r2SCAN meta-GGA gives BaSr4U3O14 (Cmce) a volume of 16.2 Å³/atom.

r2SCAN+rVV10 predicts that PrH2I (R-3m) (remark: 4f levels left out) has an energy above hull of 0.0 meV/atom, a density of 5.62 g/cm³ and a formation energy with spin-orbit coupling of -1.056 eV/atom.

r2SCAN+rVV10 gives VMnKTe3 (P2_1/m, no. 11) an energy above hull of 37 meV/atom, a cohesive energy of 3.57 eV/atom, a density of 4.94 g/cm³ and a formation energy with spin-orbit coupling of -0.755 eV/atom.

SCAN predicts that VTaGe (I4/mmm, no. 139) has a density of states within about 0.2 eV of the Fermi level of 0.567 states/eV per atom.

r2SCAN meta-GGA predicts that TiPu2K3S6 (C2/m, no. 12) has a field gradient Vzz (Ti) of 5.48 ×10²¹ V/m², a field gradient's asymmetry (Ti) of 0.25, a quadrupole coupling size (Ti) of 32.7 MHz and a highest NQR line (Ti) of 6.96 MHz.

r2SCAN+rVV10 predicts that C3H4N4 (P-1, no. 2) has an energy above hull of 246 meV/atom, a cohesive energy of 4.66 eV/atom and a density of 1.60 g/cm³.

HSE06 hybrid DFT predicts that NbSrO3 (I4/mcm, no. 140) has a calculated band gap of 0.00 eV.

r2SCAN+rVV10 gives C17H17N3O4 (P1, no. 1) an energy above hull of 166 meV/atom, a cohesive energy of 5.05 eV/atom and a density of 1.52 g/cm³.

r2SCAN meta-GGA predicts that CuPdLaAs2 (I-4m2, no. 119) has a formation energy of -0.85 eV/atom.

r2SCAN + SOC predicts that electrons in MgGa2Se4 (I-4) has a Seebeck coefficient at 900 K (doping 1e+18 per cm³) of -456 μV/K, a Seebeck coefficient at 900 K (doping 1e+19 per cm³) of -264 μV/K and a Seebeck coefficient at 900 K (doping 1e+20 per cm³) of -124 μV/K.

HSE06 hybrid DFT predicts that RbTaWO6 (Ima2) has a calculated band gap of 4.71 eV. Experiment gives RbTaWO6 (Fd-3m) a band gap of 3.8 eV (powder).

r2SCAN meta-GGA predicts that Ir2MgThH6 (R-3m, no. 166) has an electron mass (in the ab plane) of 0.77 m_e and an electron mass (along c) of 0.62 m_e.